First-principles data

cubic BeGaB [F-43m, No. 216], temperature: 300, mass of: Be, mass: 2.0; Boltzmann equation in PET-MAD, on a structure that the potential relaxed and DFT didn't, with Be's mass set to 2; mean phonon thermal conductivity at 300 K from ML-potential Boltzmann transport with mass substitution on one element 38.78 W/m·K; largest eigenvalue of the κ_l tensor at 300 K (Peierls–Boltzmann equation, machine-learned force field, mass of one species rescaled) 38.78 W/m·K; smallest eigenvalue of κ_lat (MLIP, phonon BTE, T = 300 K, one element's mass altered) 38.78 W/m·K; ratio of maximum to minimum directional lattice thermal conductivity at 300 K from the Boltzmann transport equation with a machine learning potential and a modified atomic mass for one element 1.00; MLIP-BTE mean phonon thermal conductivity κ_ph at 300 K with no isotopic disorder and the atomic mass of one element replaced 46.42 W/m·K; mean frequency-normalised phonon broadening at 300 K from Boltzmann transport using an ML force field with one element's atomic mass artificially changed 1.54 %